Computed values

FeNi2 (space group I4/mmm) / r²SCAN / net magnetic moment: 4.22 μB per formula unit
monoclinic CaAl2O4 (space group C2/c) / r²SCAN / net magnetic moment: 0.00 μB per formula unit
L12 TiCo3 / PBEsol+SOC / net magnetic moment: 2.31 μB per formula unit
PdMnO2 (space group P4/mmm) / WC / net magnetic moment: 0.00 μB per formula unit